Calculated properties

Q: What does r2SCAN give for a Cu interstitial in glassy ZnSnO<sub>3</sub> (⟨…⟩ over sites) (remark: the same calculation in HSE06 failed its lab check; a learned potential made the glass; only 1 of 6 sites gave a value)?
A: The (+1/0) charge transition level above the VBM is 2.07 eV, the (0/−1) charge transition level above the VBM is 1.81 eV and the (+1/−1) charge transition level above the VBM is 1.94 eV.

Task: estimate the PBE0 result for a Cl–La defect pair (Cl<sub>O</sub>–La<sub>Zr</sub>) in monoclinic zirconium(IV) oxide (P2<sub>1</sub>/c).
Answer: (+4/+2) charge transition level above the VBM 0.89 eV, (+2/0) charge transition level above the VBM 1.09 eV and (0/−1) charge transition level above the VBM 5.31 eV

Q: What does HSE06 give for Mg-site Ti in glassy Al<sub>2</sub>MgO<sub>4</sub> (⟨…⟩ over sites) (remark: this method failed its lab check; a learned potential made the glass)?
A: The (+2/+1) charge transition level above the VBM is 2.62 eV, the (+2/+1) charge transition level below the CBM is 2.56 eV, the (+1/0) charge transition level above the VBM is 4.35 eV and the (+1/0) charge transition level below the CBM is 0.82 eV.

Task: estimate the HSE06 result for a Li-on-In antisite defect in β-NaFeO2-type lithium selenoindate.
Answer: (0/−2) charge transition level above the VBM 1.38 eV and (0/−2) charge transition level below the CBM 1.27 eV

Task: estimate the DD-RSH-CAM result for a Cu interstitial in sulvanite Cu<sub>3</sub>VS<sub>4</sub>.
Answer: (+1/0) charge transition level above the VBM 0.86 eV and (+1/0) charge transition level below the CBM 1.80 eV

Task: estimate the HSE06 result for oxygen-site nitrogen in AgSnO(AsO4) (C2/c, #15) (Wyck. 8f, x/a = 0.1, y/b = 0.21, z/c = 0.62).
Answer: (0/−1) charge transition level above the VBM 1.24 eV and (0/−1) charge transition level below the CBM 1.06 eV

Task: estimate the r2SCAN+rVV10 with HSE06 band edges result for Mg on In's site in In3AlSb4 (I-42m) (site 2a at 0 0 0).
Answer: (0/−1) charge transition level above the VBM 0.02 eV and (0/−1) charge transition level below the CBM 0.81 eV

Task: estimate the r2SCAN with HSE06 band edges result for Li on Mg's site in wolframite-type MgWO4 (P2/c) (remark: further charges may be stable).
Answer: (0/−1) charge transition level above the VBM 1.06 eV and (0/−1) charge transition level below the CBM 3.79 eV